Simulation summary

- Ag2Cu5 (R-3m), (11-20) surface, 5.3 Å film: HSE work function 4.15 eV
- ordered Ge<sub>0.25</sub>Si<sub>0.75</sub>(101) surface (No. 115), a half layer of Si termination above GeSi, from the bulk band edges: r²SCAN surface electron affinity 4.68 eV
- Rb<sub>6</sub>Au<sub>2</sub>BrCl<sub>3</sub> (No. 12): r²SCAN+rVV10 nearest neighbours (Rb–Cl) 3.27 Å, nearest neighbours (Rb–Au) 3.40 Å, nearest neighbours (Rb–Br) 3.40 Å
- Pd<sub>4</sub>NiCuSn<sub>2</sub> (No. 47), point defect Zn<sub>Ni</sub>, site fraction 1/4: HSE substitution energy 0.11 eV
- 4H-aluminum nitride, point defect C<sub>N</sub>, site 2a: 0 0 0.31: r²SCAN with HSE06 band edges transition level above valence band (0/-1) 1.97 eV, transition level below conduction band (0/-1) 3.34 eV
- dimolybdenum carbide (Mo<sub>2</sub>C) (No. 166), (11-20)-oriented surface, t<sub>film</sub> = 8.9 Å: r²SCAN+SOC density of states within about 0.2 eV of the Fermi level 0.753 states/eV per atom
- Ni<sub>4</sub>InSb (No. 63): r²SCAN reflectance (450 nm) 48 %, reflectance (550 nm) 56 %, reflectance (633 nm) 62 %, reflectance (650 nm) 63 %
- Fe2P-type barium iodide, hole carriers: HSE06+SOC highest power factor over relaxation time (300 K) 10 ×10¹⁰ W/(m K² s), highest power factor over relaxation time (600 K) 18 ×10¹⁰ W/(m K² s), highest power factor over relaxation time (900 K) 22 ×10¹⁰ W/(m K² s)
- copper(I) nitride (Cu<sub>3</sub>N) (No. 221): r²SCAN (remark: may be too low, without LO-TO splitting) highest phonon frequency 668 cm-1
- Hf<sub>3</sub>Zr<sub>3</sub>MnBi<sub>2</sub> (No. 189): r²SCAN states at the Fermi level per eV per atom of its element (Hf 5d) 0.50, states at the Fermi level per eV per atom of its element (Zr 4d) 0.61, states at the Fermi level per eV per atom of its element (Mn 3d) 0.47, states at the Fermi level per eV per atom of its element (Bi 6s) 0.003, states at the Fermi level per eV per atom of its element (Bi 6p) 0.050
- In<sub>3</sub>GaSe<sub>2</sub>S<sub>2</sub> (No. 6), 2D form, 1-layer: rev-vdW-DF2 cleavage energy 0.25 J/m2
- silver trifluoride (AgF<sub>3</sub>) (No. 62), at T = 300 K: r²SCAN cubic forces at classical thermal displacements percent of harmonic 24, four phonon percent of heat carrying phonons scattering 18, tunnelling percent of conductivity 11
- Ba<sub>5</sub>Au<sub>2</sub>O<sub>8</sub> (No. 139), at T = 300 K: r²SCAN lattice thermal conductivity 2.4 W/(m K), isotopically pure lattice thermal conductivity 2.4 W/(m K), lattice thermal conductivity in 100 nm grains 1.9 W/(m K), lattice thermal diffusivity 1.2 mm²/s, isochoric heat capacity 2.05 MJ/(m³ K), heat capacity weighted anharmonic linewidth percent of frequency 3.3
- Li<sub>2</sub>SnGeCl<sub>6</sub> (No. 146): r²SCAN+SOC valence spin splitting 7 meV, conduction spin splitting 36 meV, conduction spin splitting coefficient α 0.29 eV Å
- BeZnGe<sub>2</sub>As<sub>4</sub> (No. 82), point defect V<sub>As</sub>: r²SCAN with HSE06 band edges (remark: further charges may be stable) transition level above valence band (0/-1) 0.50 eV, transition level below conduction band (0/-1) 0.80 eV
- MnFe2Ni3 (P2/m): GGA-PBEsol lowest optical phonon at the zone centre (negative if imaginary) 129.9 cm⁻¹
- KNiPuBr6 (P-31c): r²SCAN+U mean Bader basin volume (K) 23.1 Å³, mean Bader basin volume (Ni) 11.5 Å³, mean Bader basin volume (Pu) 21.7 Å³, mean Bader basin volume (Br) 40.6 Å³
- MgNiIrAl (No. 216): r²SCAN states at the Fermi level 0.37 per eV per atom
- BaSrIr<sub>2</sub>O<sub>6</sub> (No. 156): GGA-PBEsol density of states within about 0.2 eV of the Fermi level 0.513 states/eV per atom
- C7H10N6O8S (P-1): r²SCAN+rVV10 mean Bader charge (C) 0.40 e, mean Bader charge (H) 0.47 e, mean Bader charge (O) -0.69 e, mean Bader charge (N) -0.33 e, mean Bader charge (S) -0.06 e
- Sc<sub>3</sub>Cu<sub>4</sub>Si<sub>4</sub>(001) surface (No. 71), a half layer of Sc termination above 2 Cu and, on the other side, a half layer of Sc termination above ScSi<sub>2</sub>: r²SCAN mean surface energy 1.75 J/m², mean tensile surface stress averaged over directions 1.1 N/m
- Pd<sub>7</sub>Se<sub>2</sub> (No. 14): r²SCAN rms displacement at 298 K (Pd, a) 0.105 Å, rms displacement at 298 K (Pd, b) 0.100 Å, rms displacement at 298 K (Pd, c) 0.105 Å, rms displacement at 298 K (Se, a) 0.096 Å, rms displacement at 298 K (Se, b) 0.091 Å, rms displacement at 298 K (Se, c) 0.115 Å
- Ca<sub>2</sub>Au<sub>3</sub>In<sub>5</sub>(111) surface (No. 36): r²SCAN+rVV10 surface energy 1.02 J/m2
- BaSn2Te3 (C2/c): r²SCAN+rVV10 electron mass (along b) 0.14 m_e, electron mass (at 5° from c) 1.1 m_e, electron mass (at 5° from the normal to the bc plane) 2.3 m_e